Calculated properties

Calculations on MoNiF6 [R-3, #148] with DFT (PBEsol) yield a unit cell volume (hexagonal axes) of 304.5 Å³ and a number of atoms in the cell of 24.
Calculations on GaPd2Sc [Cmcm, #63] with MACE-MPA-0 (machine-learned potential) yield a unit cell volume (16 atoms) of 270.2 Å³.
With r²SCAN+U, we obtain for 2H-strontium nickelate a unit cell volume of 118.6 Å³ and a number of atoms in the cell of 10.
Calculations on SnAu2K2S4 [P-1, #2] with DFT (PBE) yield a cell volume of 530.5 Å³, a number of formula units Z of 2 and a volume per atom of 29.47 Å³.
With r2SCAN meta-GGA, we obtain for CaTbTl2 [P4/mmm] a unit cell volume (4 atoms) of 110.9 Å³ and a volume per atom of 27.72 Å³.
With r²SCANh, we obtain for scheelite-type CsTcO4 [I41/a] a conventional cell volume of 508.6 Å³ and a number of atoms in the cell of 24.
Calculations on YNiGe2 [Amm2] with PET-OMat-S (machine-learned potential) yield a unit-cell volume of 163.5 Å³ and a number of atoms in the cell of 8.
With DFT (PBE), we obtain for Al6AsP2Sb3 [P31m, #157] a unit cell volume (Z = 1) of 308.2 Å³ and a volume per atom of 25.68 Å³.